DFT results

* CuAu₃ (Pm3̄m, #221): r²SCAN unscreened Drude ħω_p 7.46 eV, −Re(ε)/Im(ε) at a wavelength of 633 nm 1.7, solar-weighted absorptance of an optically thick sample 22 %, luminous transmittance T_lum for a 10 nm thin film 49 %, mean ε2 over 800–2500 nm (interband only, no Drude term) 20
* VNi9Ge2 (P4/mmm): r²SCAN real relative permittivity (n² − k²) at 633 nm -11, optical dielectric constant (imaginary part, 633 nm) 31
* La₄Co₃Al₁₆ (P4/mmm, #123): r²SCAN maximum ρλ over the transport axes 130 ×10⁻¹⁶ Ω m²
* V₃N (P6₃22, #182), lattice fixed to that of W₃N: r²SCAN minimum optical phonon frequency ω_min at the Γ point (imaginary modes negative) 95.14 1/cm
* Pm-3m LaPd3(100) on Fm-3m SnTe(100): r2SCAN+rVV10 shortest distance across the interface 2.66 Å, interface dipole potential step ΔV 0.73 eV
* CoRuRh₂ (Pmmm, #47): r²SCAN maximum ρλ over the transport axes 11.2 ×10⁻¹⁶ Ω m²
* Heusler Ni₂ZrGa (Fm3̄m, #225): r²SCAN highest lattice vibrational frequency 230 1/cm, centroid of the phonon DOS 147 1/cm, Debye temp. (from avg. phonon frequency) 283 K, width of the widest forbidden frequency range between phonon bands 22 1/cm, zero-point energy 27.4 meV per atom, gravimetric heat capacity at constant volume (298 K) 0.342 J g⁻¹ K⁻¹ [measured: Debye temperature = 300 K (Heusler, calorimetric, low-temperature specific heat)]
* SrCa(CO₃)₂ (Pmc2₁, #26), CB electrons: r2SCAN+SOC thermopower at 900 K for a doping level of 1e+18 cm⁻³ -701 μV/K, thermopower at 900 K for a doping level of 1e+19 cm⁻³ -503 μV/K, thermopower at 900 K for a doping level of 1e+20 cm⁻³ -309 μV/K, thermopower at 900 K for a doping level of 1e+21 cm⁻³ -138 μV/K
* V₃C (Cmcm, #63): r²SCAN imaginary part of the dielectric constant due to interband transitions at 0.5 eV 46, imaginary part of the dielectric constant due to interband transitions at 0.75 eV 44, imaginary part of the dielectric constant due to interband transitions at 1 eV 43, imaginary part of the dielectric constant due to interband transitions at 1.25 eV 37, imaginary part of the dielectric constant due to interband transitions at 1.5 eV 32, imaginary part of the dielectric constant due to interband transitions at 2 eV 26
* ScTi₃Ga₃ (P6₃/m, #176): r²SCAN unscreened Drude ħω_p 1.91 eV, lowest principal unscreened plasma frequency 1.36 eV, lowest plasmon energy ħω_pl 15.13 eV, solar-weighted absorptance of an optically thick sample 44 %, luminous transmittance T_lum for a 10 nm thin film 20 %, spectral width of the hyperbolic regime 0.00 eV
* Y2Ru3Pd (R-3m): r²SCAN L* 86, redness (a*) -3, b* (CIELAB color) 6, CIELAB chroma 7
* RbK₂TlBr₄ (P2/m, #10): r2SCAN+SOC valence-band spin splitting Δv 0.00 meV, VB spin-splitting coefficient α 0.00 eV Å, energy separation of the spin-split conduction bands 0.00 meV, linear spin-splitting coefficient of the conduction band 0.00 eV Å
* alpha-silver antimony sulfide (C2/c, #15): r²SCAN density-of-states mass of conduction electrons 1.2 mₑ, effective density of states in the conduction band at 300 K 3.4e+19 per cm³, splitting between the lowest and second-lowest conduction bands 0.16 eV, hole effective mass mp* 1.4 mₑ, effective hole mass for density of states calculations 2.8 mₑ, effective valence band density of states (300 K) 1.2e+20 per cm³
* tetragonal WO3 (P4/ncc), (102) surface, ending in O over O and W: r²SCAN outward displacement of the outermost O atoms relative to the slab centre 0.42 Å
* Y₂Fe₅C₄ (Fmmm, #69): r²SCAN orbital-resolved DOS at EF for Y 4d (eV⁻¹ per Y atom) 0.50, orbital-resolved DOS at EF for Fe 3d (eV⁻¹ per Fe atom) 0.71, orbital-resolved DOS at EF for C 2p (eV⁻¹ per C atom) 0.12
* Zr2CrCo3 (R-3m): r2SCAN+SOC orbital moment per Cr atom (M ∥ c) -0.026 μ_B, orbital moment per Co atom (M ∥ c) 0.081 μ_B, m_orb(Co) for M ∥ a 0.074 μ_B